First-principles data

PBE0 predicts that a Sr dopant on a Zr site in monoclinic ZrO2 (space group P21/c) (remark: the host may rearrange around Sr_Zr(0)) has a (0/2-) transition level above the valence band of 1.67 eV.